Computed values

We ran PBE+D3(BJ) on zinc silicon nitride [R3m] and found that its unit cell volume (hexagonal axes, 12 atoms) is 126.2 Å³.
When Hf3TiO8 [P-43m] is calculated with LDA, the cell volume V is 123.8 Å³ and the number of formula units Z is 1.